Simulation summary

trigonal SnSeO in P3_1, No. 144 was studied in PET-MAD-S 1.6 (machine-learned potential), where its volume of the conventional unit cell (Z = 3) equals 227.2 Å³ and its volume per atom equals 25.24 Å³.
Within LDA, rhombohedral Ge2SeTe in R-3m, No. 166 is found to have a unit cell volume (hexagonal axes) of 555.9 Å³, a number of formula units Z of 6 and a volume per atom of 23.16 Å³.
orthorhombic SrAgAl2Si in Imm2, No. 44 was studied in r2SCAN, where its conventional cell volume (Z = 2) equals 208.0 Å³.
Within B3LYP, orthorhombic Sn12Ge11TeO48 in Cmmm, No. 65 is found to have a volume of the conventional unit cell (144 atoms) of 1601 Å³ and a volume per atom of 11.12 Å³.
Within PBEsol, tetragonal La11ScAu12Bi16 in P-4, No. 81 is found to have a conventional cell volume (Z = 1) of 1069 Å³.
rhombohedral CGe2Si7 in R3m, No. 160 was studied in PBE, where its unit cell volume (hexagonal axes) equals 569.1 Å³, its number of atoms in the cell equals 30 and its volume per atom equals 18.97 Å³.
monoclinic ordered Ge0.5Si2.5N4 in Pm, No. 6 was studied in GFN1-xTB (tight binding), where its unit cell volume equals 161.9 Å³, its number of atoms in the cell equals 14 and its volume per atom equals 11.56 Å³.
monoclinic CrV3O8 in Cm, No. 8 was studied in r2SCAN+U, where its unit-cell volume (Z = 2) equals 237.6 Å³.
Within r2SCAN+D3(BJ), trigonal TiSeTe in P-3m1, No. 164 is found to have a cell volume (Z = 2) of 145.5 Å³ and a volume per atom of 24.24 Å³.
Within PBEsol, triclinic Cd2GeSiAs4 in P1, No. 1 (remark: doubtful: two programs disagree under PBEsol) is found to have a cell volume of 397.0 Å³ and a number of formula units Z of 2.
Within r2SCAN, rhombohedral Zn3Al2Te6 in R3, No. 146 is found to have a volume of the conventional unit cell (hexagonal axes) of 1003 Å³ and a number of atoms in the cell of 33.
monoclinic NaBi5Nb4O18 in Cm, No. 8 was studied in r2SCAN, where its unit cell volume equals 761.0 Å³ and its number of formula units Z equals 2.
rhombohedral BaTeO3 in R3m, No. 160 was studied in r2SCAN, where its volume of the conventional unit cell (hexagonal axes, 15 atoms) equals 277.8 Å³.
cubic Fe9Se8 in Fm-3m, No. 225 was studied in PBEsol (remark: doubtful), where its volume of the unit cell equals 1107 Å³, its number of atoms in the cell equals 68 and its volume per atom equals 16.28 Å³.
Mn5SiB2 in I4/mcm was studied in r2SCAN, where its unit-cell volume equals 324.2 Å³ and its number of formula units Z equals 4.
Within r2SCAN, Ca2SnTe3 in Immm is found to have a cell volume V of 392.8 Å³, a number of atoms in the cell of 12 and a volume per atom of 32.73 Å³.
cubic KZnF3 was studied in HSEsol, where its unit-cell volume (Z = 1) equals 65.10 Å³.
cubic In2O in Pn-3m, No. 224 was studied in LDA, where its cell volume V equals 123.0 Å³ and its number of formula units Z equals 2.
BiCu3S3 in P212121 was studied in BLYP, where its conventional cell volume (Z = 4) equals 632.0 Å³ and its volume per atom equals 22.57 Å³.
trigonal MnPuI6 in P-31m, No. 162 was studied in r2SCAN+U+rVV10, where its conventional cell volume (8 atoms) equals 323.2 Å³ and its volume per atom equals 40.40 Å³.
monoclinic WSiI2Cl5 in P2_1/m, No. 11 was studied in r2SCAN+U+rVV10, where its volume of the conventional unit cell equals 580.9 Å³, its number of atoms in the cell equals 18 and its volume per atom equals 32.27 Å³.
Within PET-OMat-S (machine-learned potential), triclinic YScHg4 in P-1, No. 2 is found to have a unit cell volume (Z = 1) of 141.9 Å³ and a volume per atom of 23.65 Å³.
Pb3GeS3Se in Pmmm was studied in PET-OMAD-S (machine-learned potential), where its conventional cell volume equals 198.2 Å³, its number of atoms in the cell equals 8 and its volume per atom equals 24.78 Å³.
NiAl in R-3m was studied in PET-OMat-S (machine-learned potential), where its cell volume V (hexagonal axes) equals 75.33 Å³, its number of formula units Z equals 3 and its volume per atom equals 12.56 Å³.